cubic Cu₆MgAl (No. 225) | EAM (force field) | longitudinal wave velocity of the polycrystalline aggregate 4.609 km s⁻¹ | transverse sound velocity vt of the polycrystalline aggregate 1.832 km s⁻¹ | elastic-constant Debye temperature TD 256.3 K
cubic ZrIrCoAl (No. 216), biaxially strained by +2.4% in the (001) plane | PBEsol | magnetization M 0.25 Bohr magnetons per atom
triclinic CsPb₂AlCl₈ (No. 2) | r2SCAN+rVV10 | Cl 3p electron count per atom (filled states) 5.5 | centroid of the occupied Cl 3p PDOS (E_VBM = 0) -1.79 eV
P4/nmm InBi(001) on a P6₃/mmc Ru(101̄1) substrate, coincidence cell 3 | r2SCAN+rVV10 | work of separation (WoS) 2.59 J/m2 | minimum interfacial distance 2.68 Å | Φ(InBi) − Φ(Ru) -0.656 eV
orthorhombic FeWO₄ (No. 60) | r2SCAN+U shifted to the HSE06 gap | theoretical onset energy in excess of the band gap Eg 0.06 eV | direct-transition absorption onset at α = 10 × 10⁴ cm⁻¹ 3.47 eV | α_dir(589 nm) 1.8 per μm | photovoltaic efficiency limit of a 0.5 μm film from direct optical transitions 16.1 %
orthorhombic LaCu₂AsN (No. 63) | r2SCAN (remark: metallic, and in good metals electrons carry most of the heat) | B/G 1.99 | longitudinal wave speed cL 5.17 km s⁻¹ | vt 2.84 km s⁻¹ | Debye velocity 3.16 km s⁻¹ | Debye temperature 377 K | minimal lattice thermal conductivity (k_min) 0.97 W m-1 K-1
orthorhombic ReCr₅ (No. 65) | r2SCAN (remark: doubtful: a missing or small moment may come from starting with too little spin, or none) | formation enthalpy 0.23 eV atom⁻¹
orthorhombic Ni₂CoV₂O₈ (No. 64) | r2SCAN+U | B/G 2.05 | longitudinal wave speed cL 6.90 km s⁻¹ | vt 3.75 km s⁻¹ | Debye velocity 4.19 km s⁻¹ | Debye temperature 564 K | minimal lattice thermal conductivity (k_min) 1.6 W m-1 K-1
trigonal MgInIO₆ (No. 163) | r2SCAN | magnesium electric field gradient (Vzz) 0.29 ×10²¹ V/m² | ηQ(Mg) 0.00 | Mg quadrupolar coupling constant CQ (absolute value) 1.40 MHz | highest nuclear quadrupole resonance frequency of magnesium 0.420 MHz | indium electric field gradient (Vzz) 8.70 ×10²¹ V/m² | ηQ(In) 0.00
BaBiO2F (P21/m) | r2SCAN | Bader partial charge averaged over Ba sites 1.65 e | Bader partial charge averaged over Bi sites 1.80 e | Bader partial charge averaged over O sites -1.29 e | Bader partial charge averaged over F sites -0.87 e
rhombohedral Fr₃Ag₃As₂ (No. 166) | r2SCAN+rVV10 | silver electric field gradient (Vzz) -20.9 ×10²¹ V/m² | ηQ(Ag) 0.13 | arsenic electric field gradient (Vzz) 2.86 ×10²¹ V/m² | ηQ(As) 0.00 | As quadrupolar coupling constant CQ (absolute value) 21.5 MHz | highest nuclear quadrupole resonance frequency of arsenic 10.8 MHz
Ta10W (C2/m) | r2SCAN (remark: metallic, and in good metals electrons carry most of the heat) | B/G 3.04 | longitudinal wave speed cL 4.24 km s⁻¹ | vt 2.03 km s⁻¹ | Debye velocity 2.28 km s⁻¹ | Debye temperature 260 K | minimal lattice thermal conductivity (k_min) 0.68 W m-1 K-1
triclinic Fe₄Ni₃ (No. 2) | r2SCAN | G-modulus 62 GPa
amorphous Al₂HfO₅, point defect F_O, site-averaged, EF at the VBM, chemical potentials referenced to molecular F₂ and O₂ | HSE06 (remark: this method failed its lab check; a learned potential made the glass; the carrier often lies away from the defect) | formation energy of the 0 charge state 1.75 eV | formation energy of the -1 charge state 6.37 eV
triclinic RbSb₂Se₄ (No. 2), n-type conduction | r2SCAN + SOC (remark: The undoped crystal's own electrons and holes change the coefficient by 10 μV/K or more up to 10¹⁸ per cm³ at 900 K, and the second set's often at heavier doping and lower temperature too. Those values hang on the gap, and on giving electrons and holes the same relaxation time. r2SCAN usually makes a gap too narrow. HSE06 gives these bands a gap of 1.56 eV) | Seebeck coefficient at 900 K and a carrier concentration of 1e+18 cm⁻³ -676 uV/K | Seebeck coefficient at 900 K and a carrier concentration of 1e+19 cm⁻³ -499 uV/K | Seebeck coefficient at 900 K and a carrier concentration of 1e+20 cm⁻³ -304 uV/K | Seebeck coefficient at 900 K and a carrier concentration of 1e+21 cm⁻³ -128 uV/K
tetragonal CaZrV₂O₈ (No. 119), point defect Li_Ca | DD-RSH-CAM | acceptor level (0/-1) above Ev 1.76 eV | acceptor level (0/-1) below Ec 3.59 eV